DFT results

compound	symmetry	case	method	remark	result
FeCo2Sn3	Pmma	-	r²SCAN	-	largest atomic moment 2.66 μB; magnetisation 0.00 T; size of the spin polarisation at Fermi level 0.00 %
Cd2FeGeO4	No. 1	-	r²SCAN+U	-	gap slope with pressure 12.8 meV/GPa; calculated gap slope with log volume -1.07 eV; calculated least direct gap slope with log volume -3.58 eV; log moment slope with log volume 0.03; hydrostatic bulk modulus 83.3 GPa
Zr2RuPtSb2	No. 122	-	HSE	-	electronic permittivity 15.0; refractive index 3.87; birefringence 0.006; reflectance below the gap 0.347; electronic polarisability 25.0 Å³ per formula unit
Sn3S2Se4	P-3m1	+1.5% biaxial strain in the (0001) plane	HSE12s	-	calculated smallest direct gap 1.825 eV
CaYGa3	No. 63	-	r²SCAN	-	absorption of a small sphere in water (400 to 700 nm) 18 μm²/μm³; absorption of a small sphere in water (700 to 1350 nm) 6.4 μm²/μm³
ScHfZr2P4	P2/m	-	r²SCAN	-	elastic constant (C11) 238 GPa; elastic constant (C12) 68.2 GPa; elastic constant (C13) 96.5 GPa; elastic constant (C22) 237 GPa; elastic constant (C23) 96.4 GPa; elastic constant (C33) 208 GPa
KTlMnBr4	No. 11	-	HSE	-	calculated least direct gap 4.69 eV; calculated band gap with spin-orbit coupling 4.33 eV
ScNi2P2	No. 164	-	LDA	-	volume 13.7 Å³ per atom
Ta5C3N	No. 8	-	r²SCAN	-	formation energy -0.79 eV per atom
Sb2Se2S	No. 160	CB electrons	HSE06+SOC	-	Seebeck coefficient at 300 K (doping 1e+18 per cm³) -327 μV/K; Seebeck coefficient at 300 K (doping 1e+19 per cm³) -148 μV/K; Seebeck coefficient at 300 K (doping 1e+20 per cm³) -53 μV/K
Tm(NO3)3	P21/c	-	r²SCAN+rVV10 shifted to the HSE06 gap	4f levels left out	onset of direct absorption at 1 per μm 5.52 eV; calculated onset above band gap 0.16 eV; onset of direct absorption at 10 per μm 6.14 eV; direct absorption at 589 nm 0.00 per μm; efficiency of an ideal solar cell 0.5 μm thick by direct absorption 0.0 %
Ca5InAl5	No. 187	-	r²SCAN	-	interband ε2 (0.5 eV) 65; interband ε2 (0.75 eV) 44; interband ε2 (1 eV) 37; interband ε2 (1.25 eV) 27; interband ε2 (1.5 eV) 22; interband ε2 (2 eV) 17